Simulation summary

TaNbCo4 in P-3m1, no. 164, P-3m1 order with 38% unlike pairs by HSE06 => magnetic moment 1.5 μB per atom
KNiAl2(PO4)3·2H2O in C2/c, no. 15 by r2SCAN+U => magnetic moment 0.1 μB per atom
Nb2Fe3Co in R-3m, no. 166 by r2SCAN => magnetic moment 1.6 μB per atom
Fe3Pt in Pm-3n, no. 223, spins parallel by PBEsol+SOC => magnetic moment 2.1 μB per atom [experimental value: Fe3Pt (Cu3Au (L1_2) type, ordered, Pm-3m): saturation moment per atom = 2.2 μB (extrapolated to 0 K, magnetization)]
Cs18Br19 in P2/m, no. 10 by r2SCAN+rVV10 => magnetic moment 0.0 μB per atom
Ba3In2O5Te in P4/mmm by HSE06 => magnetic moment 0.0 μB per atom
Mg2SiO4 in Fd-3m, no. 227 by r2SCAN => magnetic moment 0.0 μB per atom
Zr4C3O in Pm-3m by r2SCAN => magnetic moment 0.0 μB per atom
Fe5Pd in Cmmm, no. 65 by r2SCAN => magnetic moment 2.4 μB per atom
K2TcCl6 in Fm-3m by r2SCAN+rVV10 => magnetic moment 0.0 μB per atom
LaNb4C4 in I4/m, no. 87 by r2SCAN => magnetic moment 0.0 μB per atom
Rb2Li2PuO4 in C2/m, no. 12 by r2SCAN+U => magnetic moment 0.0 μB per atom